With r²SCAN with HSE06 band edges, we obtain for N on the O site in ScAlTeO6 (P-31c) a zero-phonon line for hole capture in charge state -1 of 2.91 eV, a reorganisation energy λ for hole capture by a centre of charge -1 of 1.14 eV, a mean energy of the phonons coupled to hole capture by a centre of charge -1 of 63 meV, a lower bound on the electron–phonon coupling strength (Huang–Rhys S) for hole capture at defect charge -1 of 18.0, a classical activation barrier to radiationless hole capture at a centre of charge -1 of 0.69 eV and a PL band maximum ħω_max for radiative capture of a VBM hole in charge state -1 of 1.78 eV.
With r²SCAN+D3(BJ), we obtain for C16H4Cl4N4 (P-1) a formation energy from the elements of 0.07 eV per atom.
With r²SCAN, we obtain for Ba3Rh(CN)3 (P63/m) a mean atoms-in-molecules (AIM) basin volume for Ba of 28.2 Å³, a mean atoms-in-molecules (AIM) basin volume for Rh of 29.3 Å³, a mean atoms-in-molecules (AIM) basin volume for C of 11.0 Å³ and a mean atoms-in-molecules (AIM) basin volume for N of 20.7 Å³.
With PET-OMAD-S (machine-learned potential), we obtain for SrLaAu2P2 (P-3m1) ([11-20] axis strained uniaxially by -2.4%) a frequency of the lowest Γ-point optical mode (negative values denote imaginary frequencies) of 64.52 1/cm.